With r2SCAN, we obtain for Sr2CuAu3Al4 (space group P-4m2) an energy above hull (E_hull) of 31 meV/atom, an E_coh of 3.80 eV/atom, a Fermi-level density of states of 0.46 per eV per atom, a bare electronic specific heat coefficient γ of 11.0 mJ/(mol K²), a density of 7.50 g/cm^3 and a SOC-corrected formation energy of -0.616 eV/atom.